First-principles data

Cs [P63/mmc] by MS2 -> unit cell volume (2 atoms) 241.4 Å³
Ba₂Zn₂B₆O₁₃ [P1̄, No. 2] by r2SCAN -> unit cell volume (Z = 2) 561.2 Å³
CuSe (copper(II) selenide) [Cmcm, No. 63] by vdW-DF-C09 -> unit cell volume 468.4 Å³, number of formula units Z 12, volume per atom 19.52 Å³
EuNiGe₃ [I4mm, No. 107] by N12 -> unit cell volume (10 atoms) 176.7 Å³
FeTi2Si2 [C2/m] by PET-OMat-S (machine-learned potential) -> unit cell volume (Z = 4) 280.7 Å³, volume per atom 14.03 Å³
ordered Rb₀.₅Li₀.₅Cl [Cmcm, No. 63] by r2SCAN -> unit cell volume (16 atoms) 428.6 Å³, volume per atom 26.79 Å³
BaCdCO₃F₂ [P6₃/m, No. 176] by PBEsol -> unit cell volume (16 atoms) 210.8 Å³
TlZnBr₄ [P3̄, No. 147] by r²SCAN+rVV10 -> unit cell volume 360.5 Å³, number of atoms in the cell 12
Ni₄Cu₂InGa [I4/mmm, No. 139] by r2SCAN -> unit cell volume (16 atoms) 194.9 Å³, volume per atom 12.18 Å³
Au₃CuI₄ [R3̄m, No. 166] by PET-OMat-S (machine-learned potential) -> unit cell volume (hexagonal axes) 632.5 Å³, number of atoms in the cell 24
Ca2MnBr6 [R-3] by rev-vdW-DF2 -> unit cell volume (hexagonal axes) 814.5 Å³, number of formula units Z 3, volume per atom 30.17 Å³
Hf₄GaPC₂ [P6̄m2, No. 187] by r²SCAN+SOC -> unit cell volume 125.3 Å³, number of formula units Z 1, volume per atom 15.67 Å³
MoW₃Te₈ [P6̄m2, No. 187] by r²SCAN+rVV10 -> unit cell volume 339.5 Å³, number of formula units Z 1
ordered Cd₀.₂₅Zn₀.₇₅O [P3m1, No. 156] by PBEsol -> unit cell volume (8 atoms) 102.0 Å³, volume per atom 12.75 Å³
Fr₃NaBrCl₃ [Amm2, No. 38] by mBEEF -> unit cell volume 667.1 Å³, number of formula units Z 2
Ti₂MoAlC₂ [P6₃mc, No. 186] by r2SCAN -> unit cell volume (12 atoms) 148.6 Å³
CsNaS [P6̄m2, No. 187] by HSE06 -> unit cell volume 97.81 Å³, number of formula units Z 1
Mg₂Sn₂S₃Se [R3̄m, No. 166] by PBEsol -> unit cell volume (hexagonal axes) 511.2 Å³, number of atoms in the cell 24
SnGe₃SSe₃ [Pm, No. 6] by rVV10 -> unit cell volume 201.4 Å³, number of formula units Z 1
cubic boron phosphide by PBE+D3 -> unit cell volume (8 atoms) 92.56 Å³, volume per atom 11.57 Å³
La₃ZnN [Pnma, No. 62] by r²SCAN+rVV10 -> unit cell volume (20 atoms) 509.8 Å³
Ga₂AlAs₃ [Cc, No. 9] by PET-OMat-S (machine-learned potential) -> unit cell volume 569.3 Å³, number of atoms in the cell 24
CuPtCo₂O₄ [P2/c, No. 13] by PBEsol -> unit cell volume (16 atoms) 158.2 Å³
NaCaBr3 [Pm-3m] by PET-MAD-S 1.6 (machine-learned potential) -> unit cell volume (Z = 1) 178.8 Å³
Rh2Si [Pnma] by PBE -> unit cell volume 160.9 Å³, number of formula units Z 4
Cu₂Al₂STe₃ [C2, No. 5] by HSE06 -> unit cell volume 401.3 Å³, number of atoms in the cell 16
MoSi₂ (molybdenum disilicide) [P6₂22, No. 180] by PBE -> unit cell volume 244.1 Å³, number of formula units Z 6
L12 LaSn3 [Pm-3m] by r2SCAN -> unit cell volume (Z = 1) 110.6 Å³
ordered ZnSe₀.₅Te₀.₅ [I4̄2m, No. 121] by Stillinger-Weber (force field) -> unit cell volume (32 atoms) 818.6 Å³
Pt₂Ag [I4/mmm, No. 139] by vdW-DF-cx -> unit cell volume 94.20 Å³, number of atoms in the cell 6, volume per atom 15.70 Å³
SrNi₂In₃ [P6/mmm, No. 191] by r2SCAN -> unit cell volume (18 atoms) 370.6 Å³
AuInSeTe [P3m1, No. 156] by PBE+D3 -> unit cell volume (4 atoms) 123.4 Å³